r2SCAN predicts that Ca2NiIrN2 (Pmmm) has a magnetic moment of 0.00 μB/formula unit.
r2SCAN gives MoReS4 (P-6m2) (remark: another spin order may be lower) a net magnetic moment of 0.91 μB/formula unit.
r2SCAN+rVV10 gives WSeS (Pnma) a total magnetic moment per formula unit of 0.00 μB.
r2SCAN predicts that MnRu8Pt2Pd (Amm2) (remark: not the ground state) has a total spin moment per formula unit of 2.86 μB.
r2SCAN predicts that Bi2FeCrO6 (R3) has a magnetic moment per formula unit of 2.0 μB.
r2SCAN+D4 predicts that Ag3GaBr2Cl4 (P31m) has a total spin moment per formula unit of 0.00 μB.
r2SCAN gives FeCo3 (Pm-3m) a net moment per formula unit of 8.13 μB.
r2SCAN+rVV10 predicts that RbGa2AlF8 (Cmme) has a total magnetization of 0.00 μB per formula unit.
r2SCAN predicts that Mn2W2O9 (C2/c) has a M_tot per f.u. of 0.00 μB.
r2SCAN predicts that Ti2CrB6 (P6/mmm) has a total spin moment per formula unit of 2.02 μB.
r2SCAN+rVV10 gives antifluorite Na2Te a magnetic moment of 0.00 μB/formula unit.
r2SCAN+rVV10 gives Mg2CrBi (P2/m) a magnetic moment of 0.94 μB/formula unit.
r2SCAN predicts that Pt9Pb (I4/mmm) has a total magnetization of 0.00 μB per formula unit.
r2SCAN+rVV10 gives BaSrAu (P3m1) a net magnetic moment of 0.20 μB per formula unit.
PBEsol predicts that Sr2Mn4GaSi3 (Amm2) (remark: another spin order may be lower) has a M_tot per f.u. of 8.00 μB.
r2SCAN gives Hf3C2Bi2 (R-3m) a magnetic moment of 0.00 μB per formula unit.
r2SCAN+rVV10 predicts that KInGe4Se6S4 (I-4) has a total magnetic moment of 0.00 μB per formula unit.
r2SCAN+rVV10 gives elpasolite Cs2LiDyCl6 (remark: 4f moments left out) a magnetic moment of 0.00 μB/formula unit.
r2SCAN predicts that Ru2VSi (P4/mmm) has a total spin moment of 0.00 μB/formula unit.
r2SCAN gives Ca2Pd2In (C2/c) a net magnetic moment of 0.00 μB per formula unit.
r2SCAN+rVV10 predicts that In16O19F5 (P1) has a total magnetic moment of 0.00 μB per formula unit.
r2SCAN+U predicts that LiNiO2 (Pmmn) has a magnetic moment of 0.00 μB per formula unit.
r2SCAN gives LuCuMg3S5 (Cmcm) a magnetic moment per formula unit of 0.00 μB.
r2SCAN predicts that SbSeI (I4_1md) has a net magnetic moment of 0.00 μB/formula unit.
BLYP predicts that ZrNbCo4 (F-43m) (remark: doubtful) has a M_tot per f.u. of 0.01 μB.
HSE06 predicts that NaAlSiO4 (Cc) has a total spin moment of 0.00 μB/formula unit.
PBE gives Sr3Ge2N2 (P2_1/m) a magnetic moment per formula unit of 0.00 μB.
r2SCAN predicts that RuCo (Cmmm) (remark: another spin order may be lower) has a total magnetic moment of 3.15 μB per formula unit.
r2SCAN predicts that Y2SiP (Cmcm) has a total magnetic moment of 0.00 μB/formula unit.
r2SCAN+rVV10 gives SiB2O5 (R32) a net moment of 0.00 μB/formula unit.
PBEsol predicts that MnCoSi (Cm) (remark: not the ground state; doubtful) has a magnetic moment of 0.00 μB per formula unit.
HSE06 gives Fe6AlBiN2 (Fm-3m) (remark: another spin order may be lower) a magnetic moment per formula unit of 14.55 μB.